Simulation summary

At the PBEsol level, Zn6Se2TeS3 [P1] shows a conventional cell volume of 258.6 Å³ and a number of formula units Z of 1.
At the PET-OMat-S (machine-learned potential) level, In2Sc2YN5 [I4/mmm] shows a conventional cell volume of 257.4 Å³, a number of atoms in the cell of 20 and a volume per atom of 12.87 Å³.
According to HSE06, Ni4YSi [Cmmm] has a conventional cell volume of 159.9 Å³, a number of atoms in the cell of 12 and a volume per atom of 13.33 Å³.
According to PET-OMat-S (machine-learned potential), NaLiTaNbO6 [R3] has a conventional cell volume (hexagonal axes, 30 atoms) of 355.6 Å³.
At the PET-OMAD-S (machine-learned potential) level, AuK2 [P6/mmm] shows a conventional cell volume (Z = 1) of 96.34 Å³ and a volume per atom of 32.11 Å³.
At the r²SCAN level, Ga2PSb [R3m] shows a conventional cell volume (hexagonal axes) of 585.9 Å³ and a number of formula units Z of 6.
According to r²SCAN, Ga2Pd2HfLa [P-3m1] has a conventional cell volume (Z = 1) of 121.2 Å³.
At the r²SCAN level, CuBa2O3 [Immm] shows a conventional cell volume of 204.2 Å³ and a number of formula units Z of 2.